First-principles data

Q: What does r2SCAN+U give for trigonal ZnSnVF6 [P-31c, No. 163]?
A: The N_V (300 K) is 9.1e+20 cm⁻³, the E(VB) − E(VB−1) in the spin channel of the valence-band maximum is 0.00 eV and the energy distance to the opposite-spin VBM is 2.27 eV.

Task: estimate the r2SCAN meta-GGA result for rhombohedral Ba2AmTaO6 [R-3, No. 148].
Answer: N_V (300 K) 4.4e+20 cm⁻³, E(VB) − E(VB−1) in the spin channel of the valence-band maximum 0.00 eV and energy distance to the opposite-spin VBM 2.47 eV